Simulation summary

Within PBEsol, La₅YAu₄Hg₂ (I4mm) is found to have a bulk elastic modulus of 71 GPa.
BiSc₂NbO₈ (Cmmm) was studied in r2SCAN, where its bulk elastic modulus equals 183 GPa.
Within PBEsol, PbO (lead monoxide) (Fm3̄m) (with the lattice vectors of BaO) is found to have a bulk elastic modulus of 37 GPa. As measured, unstrained PbO (phase not stated) has a bulk modulus of 23.1 GPa.
Within r2SCAN, Cu₂ZnHfS₄ (I4̄2m) is found to have a bulk elastic modulus of 80 GPa.
Within r2SCAN+rVV10, Au₂O(SeO₃)₂ (Pba2) is found to have a bulk elastic modulus of 43 GPa.
Ba₂Ga₃Ge₅ (P4̄m2) was studied in r2SCAN, where its bulk elastic modulus equals 55 GPa.
Within r2SCAN, Fe₃B₂ (P4/mbm) is found to have a bulk elastic modulus of 233 GPa.
Within r2SCAN, Ti₅TaB₉ (Cmcm) is found to have a bulk elastic modulus of 254 GPa.
Ta₅B₂P (I4/mcm) was studied in r2SCAN, where its bulk elastic modulus equals 267 GPa.
CuCd₂InS₄ (I4̄2m) was studied in r2SCAN, where its bulk elastic modulus equals 66 GPa.
Within PET-OMAD-S (machine-learned potential), HfZrCSe (P-6m2) is found to have a bulk elastic modulus of 156 GPa.
Within r2SCAN+rVV10, InGaN₂ (I4̄2d) is found to have a bulk elastic modulus of 170 GPa.
Fe₂Ni₉Au (P4/mmm) was studied in r2SCAN, where its bulk elastic modulus equals 206 GPa.
AuIrS₂ (R3̄m) was studied in PET-OMat-S (machine-learned potential), where its bulk elastic modulus equals 113 GPa.
Within r2SCAN, Y₂Co₂Ga₃ (C2/m) is found to have a bulk elastic modulus of 90 GPa.
Within r2SCAN+rVV10, La₂SbTe₃ (P4/nmm) is found to have a bulk elastic modulus of 58 GPa.
ZnHg₃TeSe₃ (Cm) was studied in PET-OMat-S (machine-learned potential), where its bulk elastic modulus equals 42 GPa.
Ba₂PdO₃ (Immm) was studied in r2SCAN, where its bulk elastic modulus equals 97 GPa.
Within r2SCAN, Ca₃Ga (P2₁/m) is found to have a bulk elastic modulus of 23 GPa.
Within r2SCAN, Ti3Mn2Al3 (Immm) is found to have a bulk elastic modulus of 98 GPa.
Al₁₆CrSn₇O₃₂ (Cm) was studied in r2SCAN, where its bulk elastic modulus equals 75 GPa.
Pd3As2Se4 (C2/c) was studied in r2SCAN+rVV10, where its bulk elastic modulus equals 55 GPa.
Within r2SCAN, Zr₅CuBi₃ (P6₃/mcm) is found to have a bulk elastic modulus of 111 GPa.
YCr₂AlO₆ (R3) was studied in MACE-MPA-0+D3(BJ) (machine-learned potential), where its bulk elastic modulus equals 198 GPa.
Within r2SCAN+rVV10, BaLa5Te8 (I-4) is found to have a bulk elastic modulus of 51 GPa.
Y₂CoNi₃As₄ (P4̄m2) was studied in r2SCAN, where its bulk elastic modulus equals 131 GPa.
Within r2SCAN, MnFe₅Co₆ (Immm) is found to have a bulk elastic modulus of 200 GPa.
Hf₅TaN₆ (C2/m) was studied in r2SCAN, where its bulk elastic modulus equals 291 GPa.
Within r2SCAN, HfMnSi (Pnma) is found to have a bulk elastic modulus of 138 GPa.
SrSiAs₂ (I4̄2d) was studied in r2SCAN+rVV10, where its bulk elastic modulus equals 52 GPa.
MoO2 (Pnma) was studied in r2SCAN+U, where its bulk elastic modulus equals 179 GPa.
Within r2SCAN, Pr₂O₂S (praseodymium oxysulfide) (P3̄m1) is found to have a bulk elastic modulus of 112 GPa.